Calculated properties

* CrAl [Pm3̄m]: BEEF-vdW (remark: not the ground state) electronic DOS in a window of about ±0.2 eV centered on the Fermi energy 0.459 states/eV per atom, mean carrier speed at the Fermi energy 3.922 10⁵ m/s, spin polarization near the Fermi level -37.07 %, maximum atom-resolved spin moment 2.511 μB
* CdZnSe2 [I-42d], electrons: r2SCAN+SOC S (600 K, doping 1e+18 cm⁻³) -308 μV/K, S (600 K, doping 1e+19 cm⁻³) -135 μV/K, S (600 K, doping 1e+20 cm⁻³) -42 μV/K